Compound  Symmetry  Functional  Remark  Result
Ru2AsP3  Pm  r2SCAN  signs depend on the cell's orientation  piezoelectric coefficient e11 -0.09 C m⁻²; piezoelectric coefficient e12 0.05 C m⁻²; piezoelectric coefficient e13 0.03 C m⁻²; piezoelectric coefficient e15 0.02 C m⁻²; piezoelectric coefficient e24 -0.05 C m⁻²; piezoelectric coefficient e26 -0.11 C m⁻²
K2Mn2O15Si4Zn4  #44  r2SCAN+U and HSE06  signs depend on the cell's orientation  piezoelectric coefficient e15 0.01 C m⁻²; piezoelectric coefficient e24 0.02 C m⁻²; piezoelectric coefficient e31 0.17 C m⁻²; piezoelectric coefficient e32 0.13 C m⁻²; piezoelectric coefficient e33 0.02 C m⁻²
AlGaSe4Zn  #82  r2SCAN  signs depend on the cell's orientation  piezoelectric coefficient e14 0.08 C m⁻²; piezoelectric coefficient e15 0.01 C m⁻²; piezoelectric coefficient e31 -0.01 C m⁻²; piezoelectric coefficient e36 0.08 C m⁻²
Cu2Ga2SSe3  #5  r2SCAN  signs depend on the cell's orientation  piezoelectric coefficient e14 -0.03 C m⁻²; piezoelectric coefficient e16 0.01 C m⁻²; piezoelectric coefficient e21 0.06 C m⁻²; piezoelectric coefficient e22 0.05 C m⁻²; piezoelectric coefficient e23 0.06 C m⁻²; piezoelectric coefficient e25 -0.02 C m⁻²